Calculated properties

r2SCAN meta-GGA run on SnV4S8 in F-43m finished: vibrational entropy (50 K) = 21 J/(mol K), vibrational entropy (100 K) = 84 J/(mol K), vibrational entropy (200 K) = 224 J/(mol K), vibrational entropy (298 K) = 330 J/(mol K), vibrational entropy (600 K) = 543 J/(mol K), vibrational entropy (1000 K) = 705 J/(mol K)
r²SCAN+rVV10 run on rhombohedral Rb4PbBr6 in #167 finished: vibrational entropy (50 K) = 143 J/(mol K), vibrational entropy (100 K) = 298 J/(mol K), vibrational entropy (200 K) = 477 J/(mol K), vibrational entropy (298 K) = 585 J/(mol K), vibrational entropy (600 K) = 776 J/(mol K), vibrational entropy (1000 K) = 915 J/(mol K)
r2SCAN meta-GGA run on cubic Ca3YAs3 in #198 finished: vibrational entropy (50 K) = 23.1 J/(mol K), vibrational entropy (100 K) = 81.9 J/(mol K), vibrational entropy (200 K) = 179.2 J/(mol K), vibrational entropy (298 K) = 243.6 J/(mol K), vibrational entropy (600 K) = 362.6 J/(mol K), vibrational entropy (1000 K) = 451.5 J/(mol K)
r2SCAN meta-GGA run on alpha-zirconium tetrafluoride (ZrF4) finished: vibrational entropy (50 K) = 4.5 J/(mol K), vibrational entropy (100 K) = 22.5 J/(mol K), vibrational entropy (200 K) = 66.5 J/(mol K), vibrational entropy (298 K) = 104.0 J/(mol K), vibrational entropy (600 K) = 182.0 J/(mol K), vibrational entropy (1000 K) = 243.5 J/(mol K); vs measured: ZrF4 (monoclinic, C2/c): standard entropy = 104.6 J/(mol K) (298 K)
r2SCAN meta-GGA run on rhombohedral Mo6Co7 in #166 finished: vibrational entropy (50 K) = 25 J/(mol K), vibrational entropy (100 K) = 112 J/(mol K), vibrational entropy (200 K) = 277 J/(mol K), vibrational entropy (298 K) = 393 J/(mol K), vibrational entropy (600 K) = 611 J/(mol K), vibrational entropy (1000 K) = 775 J/(mol K)
r²SCAN+U run on rhombohedral NiIn2GeO6 in #146 finished: vibrational entropy (50 K) = 9 J/(mol K), vibrational entropy (100 K) = 40 J/(mol K), vibrational entropy (200 K) = 115 J/(mol K), vibrational entropy (298 K) = 183 J/(mol K), vibrational entropy (600 K) = 333 J/(mol K), vibrational entropy (1000 K) = 454 J/(mol K)
r2SCAN meta-GGA run on MoB in I41/amd finished: vibrational entropy (50 K) = 0.8 J/(mol K), vibrational entropy (100 K) = 5.8 J/(mol K), vibrational entropy (200 K) = 19.6 J/(mol K), vibrational entropy (298 K) = 32.4 J/(mol K), vibrational entropy (600 K) = 61.8 J/(mol K), vibrational entropy (1000 K) = 85.8 J/(mol K); vs measured: standard entropy = 25.3 J/(mol K) (tetragonal, 298 K)
r2SCAN meta-GGA run on K2TiO3 in Cmcm finished: vibrational entropy (50 K) = 14.4 J/(mol K), vibrational entropy (100 K) = 47.4 J/(mol K), vibrational entropy (200 K) = 105.6 J/(mol K), vibrational entropy (298 K) = 150.6 J/(mol K), vibrational entropy (600 K) = 243.6 J/(mol K), vibrational entropy (1000 K) = 317.4 J/(mol K)
r²SCAN+rVV10 run on orthorhombic In4AsP3 in #38 finished: vibrational entropy (50 K) = 39.2 J/(mol K), vibrational entropy (100 K) = 99.2 J/(mol K), vibrational entropy (200 K) = 196.8 J/(mol K), vibrational entropy (298 K) = 266.4 J/(mol K), vibrational entropy (600 K) = 399.2 J/(mol K), vibrational entropy (1000 K) = 500.0 J/(mol K)
r²SCAN+rVV10 run on Ag3CrSe4 in P-43m finished: vibrational entropy (50 K) = 87.2 J/(mol K), vibrational entropy (100 K) = 167.2 J/(mol K), vibrational entropy (200 K) = 280.8 J/(mol K), vibrational entropy (298 K) = 355.2 J/(mol K), vibrational entropy (600 K) = 492.0 J/(mol K), vibrational entropy (1000 K) = 592.8 J/(mol K)
r²SCAN+rVV10 run on Ga2Te5 in Cmc21 finished: vibrational entropy (50 K) = 58.8 J/(mol K), vibrational entropy (100 K) = 137.2 J/(mol K), vibrational entropy (200 K) = 242.2 J/(mol K), vibrational entropy (298 K) = 308.7 J/(mol K), vibrational entropy (600 K) = 428.4 J/(mol K), vibrational entropy (1000 K) = 517.3 J/(mol K)
r²SCAN+U run on BaMgVF6 in P-31c finished: vibrational entropy (50 K) = 26.1 J/(mol K), vibrational entropy (100 K) = 72.9 J/(mol K), vibrational entropy (200 K) = 163.8 J/(mol K), vibrational entropy (298 K) = 235.8 J/(mol K), vibrational entropy (600 K) = 379.8 J/(mol K), vibrational entropy (1000 K) = 491.4 J/(mol K)
r²SCAN+U run on orthorhombic PbCrO(BO3) in #62 finished: vibrational entropy (50 K) = 11.9 J/(mol K), vibrational entropy (100 K) = 35.0 J/(mol K), vibrational entropy (200 K) = 81.9 J/(mol K), vibrational entropy (298 K) = 123.9 J/(mol K), vibrational entropy (600 K) = 219.1 J/(mol K), vibrational entropy (1000 K) = 300.3 J/(mol K)
r2SCAN meta-GGA run on orthorhombic gadolinium indate (GdInO3) in #62 finished: vibrational entropy (50 K) = 11.0 J/(mol K), vibrational entropy (100 K) = 35.0 J/(mol K), vibrational entropy (200 K) = 81.5 J/(mol K), vibrational entropy (298 K) = 119.0 J/(mol K), vibrational entropy (600 K) = 197.0 J/(mol K), vibrational entropy (1000 K) = 258.5 J/(mol K)
r²SCAN+U run on triclinic iron(II) dithionate (FeS2O6) in #2 finished: vibrational entropy (50 K) = 15.3 J/(mol K), vibrational entropy (100 K) = 50.4 J/(mol K), vibrational entropy (200 K) = 117.0 J/(mol K), vibrational entropy (298 K) = 171.0 J/(mol K), vibrational entropy (600 K) = 292.5 J/(mol K), vibrational entropy (1000 K) = 396.0 J/(mol K)
r²SCAN+U run on BiNiSbO6 in P42nm finished: vibrational entropy (50 K) = 9.0 J/(mol K), vibrational entropy (100 K) = 39.6 J/(mol K), vibrational entropy (200 K) = 108.0 J/(mol K), vibrational entropy (298 K) = 169.2 J/(mol K), vibrational entropy (600 K) = 303.3 J/(mol K), vibrational entropy (1000 K) = 412.2 J/(mol K)
r2SCAN meta-GGA run on CaSiTeO6 in P312 finished: vibrational entropy (50 K) = 5.4 J/(mol K), vibrational entropy (100 K) = 26.1 J/(mol K), vibrational entropy (200 K) = 79.2 J/(mol K), vibrational entropy (298 K) = 131.4 J/(mol K), vibrational entropy (600 K) = 256.5 J/(mol K), vibrational entropy (1000 K) = 362.7 J/(mol K)
r2SCAN meta-GGA run on trigonal Rb2TcF6 in #164 finished: vibrational entropy (50 K) = 39.6 J/(mol K), vibrational entropy (100 K) = 105.3 J/(mol K), vibrational entropy (200 K) = 207.9 J/(mol K), vibrational entropy (298 K) = 280.8 J/(mol K), vibrational entropy (600 K) = 425.7 J/(mol K), vibrational entropy (1000 K) = 537.3 J/(mol K)
r²SCAN+U run on rhombohedral LiMn3(HSeO3)6(SeO3)2 in #148 finished: vibrational entropy (50 K) = 84 J/(mol K), vibrational entropy (100 K) = 244 J/(mol K), vibrational entropy (200 K) = 546 J/(mol K), vibrational entropy (298 K) = 798 J/(mol K), vibrational entropy (600 K) = 1357 J/(mol K), vibrational entropy (1000 K) = 1831 J/(mol K)
r2SCAN meta-GGA run on cubic AgMnCr4S8 in #216 finished: vibrational entropy (50 K) = 27 J/(mol K), vibrational entropy (100 K) = 99 J/(mol K), vibrational entropy (200 K) = 252 J/(mol K), vibrational entropy (298 K) = 370 J/(mol K), vibrational entropy (600 K) = 599 J/(mol K), vibrational entropy (1000 K) = 776 J/(mol K)
r2SCAN meta-GGA run on trigonal Sc6Sn2O in #164 finished: vibrational entropy (50 K) = 19.8 J/(mol K), vibrational entropy (100 K) = 81.9 J/(mol K), vibrational entropy (200 K) = 194.4 J/(mol K), vibrational entropy (298 K) = 274.5 J/(mol K), vibrational entropy (600 K) = 424.8 J/(mol K), vibrational entropy (1000 K) = 538.2 J/(mol K)
r²SCAN+rVV10 run on orthorhombic KSnAsS5 in #55 finished: vibrational entropy (50 K) = 39.2 J/(mol K), vibrational entropy (100 K) = 97.6 J/(mol K), vibrational entropy (200 K) = 195.2 J/(mol K), vibrational entropy (298 K) = 264.0 J/(mol K), vibrational entropy (600 K) = 396.8 J/(mol K), vibrational entropy (1000 K) = 496.8 J/(mol K)
r2SCAN meta-GGA run on LuCuO3 in Pnma finished: vibrational entropy (50 K) = 7.0 J/(mol K), vibrational entropy (100 K) = 25.5 J/(mol K), vibrational entropy (200 K) = 65.5 J/(mol K), vibrational entropy (298 K) = 100.5 J/(mol K), vibrational entropy (600 K) = 176.0 J/(mol K), vibrational entropy (1000 K) = 237.0 J/(mol K)
r²SCAN+U+rVV10 run on triclinic iron(II) hydrazinium sulfate (Fe(N2H5)2(SO4)2) in #2 finished: vibrational entropy (50 K) = 22 J/(mol K), vibrational entropy (100 K) = 80 J/(mol K), vibrational entropy (200 K) = 198 J/(mol K), vibrational entropy (298 K) = 298 J/(mol K), vibrational entropy (600 K) = 538 J/(mol K), vibrational entropy (1000 K) = 770 J/(mol K)
r²SCAN+U run on orthorhombic GdMn2O5 finished: vibrational entropy (50 K) = 6.4 J/(mol K), vibrational entropy (100 K) = 28.0 J/(mol K), vibrational entropy (200 K) = 83.2 J/(mol K), vibrational entropy (298 K) = 135.2 J/(mol K), vibrational entropy (600 K) = 253.6 J/(mol K), vibrational entropy (1000 K) = 350.4 J/(mol K)
r2SCAN meta-GGA run on La3OsO7 in Cmcm finished: vibrational entropy (50 K) = 25 J/(mol K), vibrational entropy (100 K) = 77 J/(mol K), vibrational entropy (200 K) = 179 J/(mol K), vibrational entropy (298 K) = 263 J/(mol K), vibrational entropy (600 K) = 434 J/(mol K), vibrational entropy (1000 K) = 570 J/(mol K)
r2SCAN meta-GGA run on normal spinel magnesium orthotitanate (Mg2TiO4) finished: vibrational entropy (50 K) = 2.1 J/(mol K), vibrational entropy (100 K) = 13.3 J/(mol K), vibrational entropy (200 K) = 56.7 J/(mol K), vibrational entropy (298 K) = 100.8 J/(mol K), vibrational entropy (600 K) = 202.3 J/(mol K), vibrational entropy (1000 K) = 286.3 J/(mol K); vs measured: standard entropy = 24.76 cal/(mol K) (298.16 K, low-temperature calorimetry)
r²SCAN+rVV10 run on tetradymite-type Bi2Te2Se finished: vibrational entropy (50 K) = 51.0 J/(mol K), vibrational entropy (100 K) = 115.5 J/(mol K), vibrational entropy (200 K) = 195.0 J/(mol K), vibrational entropy (298 K) = 243.5 J/(mol K), vibrational entropy (600 K) = 330.0 J/(mol K), vibrational entropy (1000 K) = 393.5 J/(mol K)
r2SCAN meta-GGA run on rhombohedral Sr2Pd3O8 in #166 finished: vibrational entropy (50 K) = 16 J/(mol K), vibrational entropy (100 K) = 56 J/(mol K), vibrational entropy (200 K) = 152 J/(mol K), vibrational entropy (298 K) = 240 J/(mol K), vibrational entropy (600 K) = 434 J/(mol K), vibrational entropy (1000 K) = 593 J/(mol K)
r²SCAN+rVV10 run on rhombohedral MnGe2Se4 in #166 finished: vibrational entropy (50 K) = 32.2 J/(mol K), vibrational entropy (100 K) = 98.7 J/(mol K), vibrational entropy (200 K) = 198.8 J/(mol K), vibrational entropy (298 K) = 263.9 J/(mol K), vibrational entropy (600 K) = 382.9 J/(mol K), vibrational entropy (1000 K) = 471.8 J/(mol K)
r2SCAN meta-GGA run on monoclinic PbTi3O7 in #11 finished: vibrational entropy (50 K) = 18 J/(mol K), vibrational entropy (100 K) = 56 J/(mol K), vibrational entropy (200 K) = 143 J/(mol K), vibrational entropy (298 K) = 219 J/(mol K), vibrational entropy (600 K) = 384 J/(mol K), vibrational entropy (1000 K) = 517 J/(mol K)
r2SCAN meta-GGA run on monoclinic V5Te4 in #12 finished: vibrational entropy (50 K) = 28.8 J/(mol K), vibrational entropy (100 K) = 100.8 J/(mol K), vibrational entropy (200 K) = 221.4 J/(mol K), vibrational entropy (298 K) = 303.3 J/(mol K), vibrational entropy (600 K) = 455.4 J/(mol K), vibrational entropy (1000 K) = 569.7 J/(mol K)